DFT results

TiAl3-type InPd3 (space group I4/mmm, tetragonal) / PBEsol / softest optical mode frequency at q = 0 (negative if unstable) 138.0 cm-1 / isotropically averaged linear thermal expansion coefficient (TEC) at 300 K 11.96 10⁻⁶/K / thermodynamic Grüneisen parameter γth at 300 K 2.404 / Cp(300 K) 99.92 J/(mol K) / standard entropy at 298.15 K 152.08 J/(mol K)
Li2ICl (space group P-4m2) / PBEsol, harmonic, at constant volume / vibrational heat capacity at 298 K from PBEsol harmonic phonon calculations 90.8 J/(mol K)
PaRh2In (space group Fm-3m, cubic) / PET-MAD, quasi-harmonic to first order, at constant pressure, on a structure that the potential relaxed and DFT didn't / MLIP-predicted specific heat at constant pressure at 300 K 100.8 J/(mol K)
Li4PdCd3 (space group I4/mmm, tetragonal) / PBEsol, quasi-harmonic to first order, at constant pressure, with the electrons' part, if any / constant-pressure heat capacity at 300 K calculated with PBEsol 192.8 J/(mol K)